Simulation summary

1. Ba3Ti3O8 [P-1]: r²SCAN+U shear modulus 82.6 GPa, Young's modulus 206 GPa
2. Co3 La2 Ni1 P4 [P-4m2, no. 115]: DFT (r2SCAN) shear modulus 87.0 GPa, Young's modulus 217 GPa, Poisson ratio 0.25, density 6.97 g/cm³, hydrostatic bulk modulus 143 GPa, universal anisotropy index 0.23